DFT results

Q: What does r²SCAN give for LaPd₃Si₂ (#12)?
A: The ħω_p is 2.77 eV, the Fermi-surface rms average of vF is 3.44 ×10⁵ m/s, the ρ0λ product is 24.2 ×10⁻¹⁶ Ω m², the plasma frequency along the direction where it is lowest is 2.38 eV, the largest principal value of ωp is 3.19 eV and the resistivity scaling figure of merit ρλ for the best axis is 19.1 ×10⁻¹⁶ Ω m².

Q: What does LDA give for TaAu (P4/mmm)?
A: The DOS within ~0.2 eV of EF is 0.715 states/eV per atom and the Fermi-surface average of vF is 6.067 10⁵ m/s.

Task: estimate the r²SCAN result for BaYGe₄N₇ (#186) (at 600 K).
Answer: phonon thermal conductivity along the a axis 3.4 W m-1 K-1, lattice thermal conductivity along the b axis 3.4 W m-1 K-1 and κL,c 3.6 W m-1 K-1

Q: What does GGA-PBEsol give for Cs₂BaCaZnSe₄ (#8)?
A: The lowest zone-center optical phonon frequency (negative if imaginary) is 27.80 1/cm, the average high-frequency dielectric constant is 4.680 and the long-wavelength refractive index n∞ averaged over polarisation directions is 2.163.